Simulation summary

compound & space group & case & theory & force from third-order IFCs as % of that from second-order IFCs at classical thermal displacements & 100 × τ_4ph⁻¹/τ_total⁻¹ for heat-carrying modes & coherence contribution to lattice thermal conductivity in percent \\
\hline
Ba2Mg(BO3)2 & R-3m, #166 & at T = 300 K & r²SCAN & 14 & 19 & 11 \\
corundum-type Mg4Ta2O9 & - & at T = 600 K & r²SCAN & 21 & 7 & 20 \\
KHo2CuSe4 & Cmcm, #63 & at T = 300 K & r²SCAN+rVV10 & 21 & 12 & 7 \\
SmPO4 & P2_1/c, #14 & at T = 300 K & r²SCAN & 13 & 7 & 9 \\
Mg2VO3 & P-3m1, #164 & at T = 600 K & r²SCAN+U & 20 & 15 & 3 \\
YScO2Te & P2_1/m, #11 & at T = 600 K & r²SCAN & 20 & 11 & 9 \\
Sr5Al2As6 & Pbam & at 300 K & r²SCAN+rVV10 & 19 & 5 & 9 \\
Sr2Mg(BO3)2 & C2/m & at 300 K & r²SCAN & 13 & 8 & 7 \\